PET-OMAD-S (machine-learned potential) gives Ti4SSe4Te3 (Pm) (remark: doubtful: it includes the strain energy of another functional's geometry) an E_form of -0.88 eV/atom.
PBEsol gives ilmenite-type MgTiO3 (under 7.5 GPa pressure) a Hill shear modulus of 96.49 GPa, a polycrystalline Young's modulus (Hill) of 250.6 GPa, a C11 of 370.4 GPa, a C12 of 177.0 GPa and a C13 of 123.6 GPa.
r2SCAN gives Na2AcCmTe4 (I-4m2) an E_form of -1.56 eV/atom.
PBE gives TlScTe2 (R-3m) a magnetic moment per atom of 0.00 Bohr magnetons per atom.
PBE gives Gd2Hf3O9 (P1) a volume per atom of 12.8 Å^3/atom.
PET-MAD-S 1.6 (machine-learned potential) predicts that TiWN (P4/nmm) has a C44 of 102.7 GPa, a Voigt-Reuss-Hill Poisson ratio ν_VRH of 0.299, a speed of sound (longitudinal, polycrystalline) of 5.566 km s⁻¹, an aggregate shear-wave velocity V_S of 2.982 km s⁻¹ and a θ_D from the mean sound velocity of 433.5 K.
EAM (force field) gives PtCuAl (P3m1) (remark: doubtful: it relaxed to a cell whose proportions differ from the given one's by over 8%) a bulk elastic modulus of 147 GPa.
PBE gives KBCl4 (I41/a) a volume per atom of 29.1 Å^3/atom.
PBEsol gives O1-LiTiS2 a bulk resistivity × MFP, basal plane of 10.43 10⁻¹⁶ Ω m² and a ρλ along the c-axis of 50.18 10⁻¹⁶ Ω m².
r2SCAN gives Na2PtTe2 (Cmc21) a volume per atom of 27.5 Å^3/atom.
PW91 gives FeAg (P4/mmm) a density of electronic states g(E) within roughly 0.4 eV on either side of the Fermi level of 0.885 states/eV per atom, a spin polarization near the Fermi level of -65.68 % and a largest single-site spin moment (m_max) of 2.745 Bohr magnetons.
r2SCAN+rVV10 predicts that ThCl4 (I41/amd) (no spin) has a bulk elastic modulus of 41 GPa.